DFT results

| Crystal | Symmetry | Functional | Result |
|---|---|---|---|
| SrRu2P2 | I4/mmm, tetragonal | DFT-PBEsol | unit cell volume (10 atoms) 177.8 Å³; volume per atom 17.78 Å³ |
| CsRbPdHgI6 | P42/mmc | DFT-PBE | unit-cell volume 892.7 Å³; number of formula units Z 2; volume per atom 44.64 Å³ |
| LaZnAsO | R-3m | DFT-r2SCAN | unit cell volume (hexagonal axes, 24 atoms) 467.8 Å³; volume per atom 19.49 Å³ |
| Pt5CdP | P4/mmm | vdW-DF3-opt1 | cell volume 109.5 Å³; number of formula units Z 1 |
| W2GeSiO8 | Pmmm | PET-MAD-S 1.6 (machine-learned potential) | unit cell volume 120.3 Å³; number of formula units Z 1 |
| Al | Fm-3m | CHGNet 0.3.0 (machine-learned potential) | cell volume (4 atoms) 66.10 Å³; volume per atom 16.53 Å³ |
| LaNi2GaSi | I4mm, tetragonal | DFT-r2SCAN | conventional cell volume 170.1 Å³; number of formula units Z 2 |
| NaYNi2P2 | P63/mmc, hexagonal | DFT-r2SCAN | unit cell volume (12 atoms) 208.6 Å³ |
| HgS | P63mc | DFT (LDA) | unit cell volume (Z = 4) 198.3 Å³; volume per atom 24.79 Å³ |
| ordered CoS0.5Se0.5 | P-6m2, hexagonal | DFT-r2SCAN | volume of the unit cell (4 atoms) 53.44 Å³ |
| A15 Zr3Au | - | DFT (LDA) | volume of the unit cell 157.6 Å³; number of formula units Z 2 |
| ScNbMoGa | P4mm, tetragonal | DFT-HSE06 | unit cell volume (4 atoms) 70.38 Å³ |
| K2PtS2 | Immm, orthorhombic | PET-OMat-S (machine-learned potential) | unit cell volume (Z = 2) 249.9 Å³ |
| Cu2ZnIn2S5 | C2221, orthorhombic | DFT-r2SCAN | volume of the unit cell (Z = 4) 834.8 Å³ |
| antiperovskite Ca3PbO | Pm-3m | LAK | cell volume (Z = 1) 117.0 Å³; volume per atom 23.40 Å³ |
| AgAl7 | P4/mmm, tetragonal | r²SCAN-L | unit cell volume 128.5 Å³; number of atoms in the cell 8; volume per atom 16.06 Å³ |
| AgCuB2Se4 | I-4, tetragonal | DFT-r2SCAN | cell volume V (16 atoms) 289.1 Å³; volume per atom 18.07 Å³ |
| NbFe2 | Fd-3m | DFT-PBEsol | volume of the unit cell (Z = 8) 298.4 Å³ |
| K2PtPb | P63/mmc, hexagonal | r²SCAN+rVV10 | unit cell volume (8 atoms) 230.6 Å³ |
| TaSiC2 | P63mc, hexagonal | DFT-PBEsol | unit cell volume 97.44 Å³; number of atoms in the cell 8 |
| Al32C16OSe8S7 | I-4, tetragonal | r²SCANh | cell volume V (128 atoms) 1981 Å³ |
| ZnV3O8 | Iba2 | r²SCAN+U | unit-cell volume 1183 Å³; number of atoms in the cell 96 |
| Zr2TiHfO8 | Imm2 | DFT-HSE06 | conventional cell volume 289.0 Å³; number of formula units Z 2 |
| Ru2PtAl3 | Cmmm, orthorhombic | PET-OMat-S (machine-learned potential) | unit cell volume 165.2 Å³; number of atoms in the cell 12 |
| stannite CuZn2GaS4 | - | DFT-HSE06 | unit cell volume 311.4 Å³; number of formula units Z 2 |
| Pt8ZnIn5Ga2 | Amm2, orthorhombic | DFT-PBEsol | conventional cell volume (Z = 2) 526.0 Å³ |
| TiN | F-43m | WC | unit cell volume 94.68 Å³; number of atoms in the cell 8; volume per atom 11.83 Å³ |
| NaBi | P4/mmm, tetragonal | DFT-r2SCAN | cell volume V 56.41 Å³; number of atoms in the cell 2 |
| ScIrZn2 | I4/mmm | DFT-r2SCAN | cell volume V (Z = 2) 121.1 Å³ |
| Sr4NiPd3Se8 | C2/m, monoclinic | DFT-PBEsol | unit-cell volume (Z = 2) 794.1 Å³ |
| Zn4Pd6SnPb | C2/m, monoclinic | DFT-r2SCAN | unit cell volume 376.5 Å³; number of atoms in the cell 24 |
| MnCoPtPd | Pmmm, orthorhombic | MACE-MPA-0 (machine-learned potential) | unit cell volume (Z = 1) 56.52 Å³ |